Computed values

HfZr2N (hafnium zirconium nitride) (Immm, no. 71), (001) biaxial strain, ε = +0.75% by r2SCAN → longest distance from Zr to its first shell of neighbours 2.274 Å, strain normal to the (001) plane -0.459 %